r2SCAN+U run on Ba3Fe2IrO9 (space group P-3m1) finished: energy above hull = 9 meV/atom, density = 7.23 g/cm³, formation energy with spin-orbit coupling = -2.200 eV/atom
r2SCAN+rVV10 run on Rb2Ag2TiSe4 (space group C222) finished: energy above hull = 0.0 meV/atom, cohesive energy = 3.71 eV/atom, density = 4.89 g/cm³
r2SCAN+U run on Cs2MoF7 (space group C2/c) finished: energy above hull = 0.0 meV/atom, density = 4.42 g/cm³
r2SCAN+U+rVV10 run on RbScVCl6 (space group P-31c) finished: energy above hull = 23 meV/atom, density = 2.51 g/cm³
r2SCAN run on GdCuS2 (space group P21/c) finished: energy above hull = 0.0 meV/atom, cohesive energy = 5.05 eV/atom, density = 6.24 g/cm³
r2SCAN run on Y3CuSiS7 (space group P63) finished: energy above hull = 0.0 meV/atom, cohesive energy = 5.24 eV/atom, density = 4.01 g/cm³; vs experiment: density = 4.069 g/cm³ (hexagonal, X-ray density)
r2SCAN run on Rb2ThMo3O12 (space group C2/c) finished: energy above hull = 0.0 meV/atom, cohesive energy = 5.81 eV/atom, density = 4.93 g/cm³, formation energy with spin-orbit coupling = -2.562 eV/atom; vs experiment: Rb2ThMo3O12 (monoclinic): density = 4.99 g/cm³ (single crystal)
r2SCAN run on Pb2PdO6 (space group Pnnm) finished: energy above hull = 4 meV/atom, cohesive energy = 3.77 eV/atom, density = 8.31 g/cm³, formation energy with spin-orbit coupling = -0.738 eV/atom